Computed values

At the r²SCAN level, orthorhombic Sr₃In₂Ge in Pnma, #62 shows a volumetric mass density of 4.27 g/cm^3, a ΔE vs. competing phases of 212 meV atom⁻¹ and a cohesive energy of the solid of 2.77 eV/atom.
At the r²SCAN level, orthorhombic Nb₂B₃ in Cmcm, #63 shows a volumetric mass density of 7.18 g/cm^3, a ΔE vs. competing phases of -7 meV atom⁻¹, a cohesive energy of the solid of 7.08 eV/atom and a density of states at the Fermi energy of 0.27 per eV per atom.
According to r2SCAN+U, monoclinic Mn₆Cr₉O₂₀ in Cm, #8 has a volumetric mass density of 4.90 g/cm^3.
At the r2SCAN+rVV10 level, CuBe2GaS4 in I-4 shows a volumetric mass density of 3.58 g/cm^3, a ΔE vs. competing phases of 14 meV atom⁻¹ and a cohesive energy of the solid of 4.36 eV/atom.
According to r²SCAN, Pd₄₃Zr₅₇ metallic glass (remark: a learned potential made the glass) has a gravimetric density of 8.322 g/cm^3, a mean coordination number of 12.223, an average distance between bonded atoms of 3.031 Å and an energy of formation of -0.494 eV/atom.
According to r2SCAN+U, cubic PbMoO₃ in Fd-3m, #227 has a volumetric mass density of 8.14 g/cm^3, a ΔE vs. competing phases of 57 meV atom⁻¹ and a density of states at the Fermi energy of 0.21 per eV per atom.
At the PBEsol level, LiLa2RuO6 in P21/c shows a volumetric mass density of 6.64 g/cm^3.
According to r2SCAN+rVV10, tetragonal ZnBiSb in P4₁2₁2, #92 has a volumetric mass density of 6.73 g/cm^3, a ΔE vs. competing phases of 83 meV atom⁻¹ and a cohesive energy of the solid of 2.30 eV/atom.
At the r²SCAN level, hexagonal SrPtAl in P-6m2, #187 shows a volumetric mass density of 6.87 g/cm^3, a ΔE vs. competing phases of 73 meV atom⁻¹, a cohesive energy of the solid of 4.56 eV/atom and a density of states at the Fermi energy of 0.58 per eV per atom.
According to r2SCAN+rVV10, monoclinic ZnTiSb₂O₆ in Pc, #7 has a volumetric mass density of 5.63 g/cm^3, a ΔE vs. competing phases of 69 meV atom⁻¹ and a cohesive energy of the solid of 4.94 eV/atom.
At the r2SCAN+D4 level, rhombohedral Sb₂SeBr in R-3m, #166 shows a volumetric mass density of 5.28 g/cm^3 and a ΔE vs. competing phases of 50 meV atom⁻¹.
According to r2SCAN+rVV10, monoclinic Pb₂HfO₆ in P2₁/c, #14 has a volumetric mass density of 10.01 g/cm^3, a ΔE vs. competing phases of 24 meV atom⁻¹ and a cohesive energy of the solid of 5.28 eV/atom.
At the PBEsol level, monoclinic VMoAl₃Si in Pc, #7 shows a volumetric mass density of 4.93 g/cm^3 and a density of states at the Fermi energy of 0.44 per eV per atom.
At the r2SCAN+rVV10 level, a-Ge₄₇Se₅₃ (remark: a learned potential made the glass) shows a gravimetric density of 4.691 g/cm^3, an elastic modulus (E) of 27.506 GPa, a mean coordination number of 2.930, an average distance between bonded atoms of 2.475 Å and an energy of formation of -0.138 eV/atom.
At the r2SCAN+rVV10 level, amorphous Ge43Te33Se24 (remark: a learned potential made the glass) shows a gravimetric density of 5.110 g/cm^3, an elastic modulus (E) of 24.244 GPa, a mean coordination number of 2.857, an average distance between bonded atoms of 2.598 Å and an energy of formation of -0.032 eV/atom.
At the r²SCAN level, tetragonal Hf₆AgAu in P4/mmm, #123 shows a volumetric mass density of 13.75 g/cm^3, a ΔE vs. competing phases of 45 meV atom⁻¹, a cohesive energy of the solid of 5.73 eV/atom and a density of states at the Fermi energy of 0.73 per eV per atom.
At the r²SCAN level, orthorhombic TiTaCo₅Pt in Pmm2, #25 shows a volumetric mass density of 12.37 g/cm^3, an average nearest-neighbor distance of 2.522 Å, a lattice constant a of 3.607 Å, a b lattice parameter of 3.659 Å, a lattice constant c of 7.308 Å and a ⟨dNN⟩ (Ta site, 12-fold coordination) of 2.586 Å.
At the r²SCAN level, orthorhombic FeMo₂O₄ in Ima2, #46 shows a volumetric mass density of 6.70 g/cm^3, a ΔE vs. competing phases of 141 meV atom⁻¹ and a cohesive energy of the solid of 5.57 eV/atom.
According to r²SCAN, triclinic Mg₁₀Zn₁₀Ge₂Si₁₈AsN₃₉ in P1, #1 has a volumetric mass density of 4.19 g/cm^3, a ΔE vs. competing phases of 42 meV atom⁻¹ and a cohesive energy of the solid of 4.98 eV/atom.
According to r²SCAN, hexagonal Zr₆WSb₂ in P-62m, #189 has a volumetric mass density of 8.118 g/cm^3, an average nearest-neighbor distance of 2.879 Å, a lattice constant a of 7.846 Å, a lattice constant c of 3.740 Å and a ⟨dNN⟩ (W site, 6-fold coordination) of 2.702 Å.
At the r2SCAN+rVV10 level, a-Al₂O₃-La₂O₃-SrO (22.7 mol% La₂O₃ and 18.2 mol% SrO, balance Al₂O₃) (remark: a learned potential made the glass) shows a specific mass of 4.19 g/cm^3.
At the HSE06 level, Be2CdSSe2 in Cmc21 shows a volumetric mass density of 4.602 g/cm^3, an average nearest-neighbor distance of 2.221 Å, a lattice constant a of 11.24 Å, a b lattice parameter of 6.609 Å, a lattice constant c of 6.225 Å and a ⟨dNN⟩ (Cd site, 4-fold coordination) of 2.589 Å.
At the r2SCAN+rVV10 level, amorphous Ge37Si18Se45 (remark: a learned potential made the glass) shows a specific mass of 4.21 g/cm^3.
According to r²SCAN, hexagonal Lu₂InC in P6₃/mmc, #194 has a volumetric mass density of 9.45 g/cm^3, a ΔE vs. competing phases of 19 meV atom⁻¹, a cohesive energy of the solid of 5.26 eV/atom and a density of states at the Fermi energy of 0.38 per eV per atom.
At the r²SCAN level, ScGa3S6 in P31 shows a volumetric mass density of 3.24 g/cm^3, a ΔE vs. competing phases of 64 meV atom⁻¹ and a cohesive energy of the solid of 4.12 eV/atom.
According to PBEsol, monoclinic Rb₂SrZn₂S₄ in C2/m, #12 has a volumetric mass density of 3.711 g/cm^3, an average nearest-neighbor distance of 2.603 Å, a lattice constant a of 15.62 Å, a b lattice parameter of 4.028 Å, a lattice constant c of 7.891 Å and an angle β between the conventional lattice vectors a and c of 111.1 °.
According to r2SCAN+rVV10, a-Ge₀.₅₅Ti₀.₄₅O₂ (remark: a learned potential made the glass) has a gravimetric density of 3.830 g/cm^3, an elastic modulus (E) of 69.395 GPa, a ⟨CN_cation⟩ of 4.650, an average distance between bonded atoms of 1.832 Å and an energy of formation of -2.401 eV/atom.
According to r²SCAN, B₁₈Fe₆₆Zr₁₆ metallic glass (remark: a learned potential made the glass) has a specific mass of 7.16 g/cm^3.
At the r2SCAN+rVV10 level, BaZrSe3 in Pnma shows a volumetric mass density of 5.65 g/cm^3, a ΔE vs. competing phases of -35 meV atom⁻¹ and a cohesive energy of the solid of 5.23 eV/atom.
According to r²SCAN, monoclinic K₈Ag₂MoS₈ in C2, #5 has a volumetric mass density of 2.39 g/cm^3, a ΔE vs. competing phases of 37 meV atom⁻¹ and a cohesive energy of the solid of 3.25 eV/atom.
According to r²SCAN, triclinic Cu₃GaAl₈O₁₅ in P1, #1 has a volumetric mass density of 4.55 g/cm^3, a ΔE vs. competing phases of 47 meV atom⁻¹ and a cohesive energy of the solid of 5.87 eV/atom.
According to LDA, Zr2AsTe2 in R-3m has a volumetric mass density of 7.02 g/cm^3, a ΔE vs. competing phases of -27 meV atom⁻¹ and a density of states at the Fermi energy of 0.40 per eV per atom.